Simulation summary

LaSnO in P4/nmm, tetragonal was studied in r²SCAN, where its reflectance dip wavelength equals 570 nm and its dip reflectance equals 40 %.
Y6Ge2As3Se in C2/m, monoclinic was studied in r²SCAN, where its reflectance dip wavelength equals 550 nm and its dip reflectance equals 31 %.
Within r²SCAN, Sr3Nb4O12 in Im-3, cubic is found to have a reflectance dip wavelength of 600 nm and a dip reflectance of 0.0 %.
La3PdAu2 in Cmmm, orthorhombic was studied in r²SCAN, where its reflectance dip wavelength equals 720 nm and its dip reflectance equals 47 %.
Within r²SCAN, SrAu4Al8Si in P4mm, tetragonal is found to have a reflectance dip wavelength of 580 nm and a dip reflectance of 29 %.
YRhGe in Pnma, orthorhombic was studied in r²SCAN, where its reflectance dip wavelength equals 660 nm and its dip reflectance equals 42 %.
Ba3Ga5 in Cmcm, orthorhombic was studied in r²SCAN, where its reflectance dip wavelength equals 570 nm and its dip reflectance equals 45 %.
Within r²SCAN, ZrPd4In3 in P4/mmm, tetragonal is found to have a reflectance dip wavelength of 670 nm and a dip reflectance of 39 %.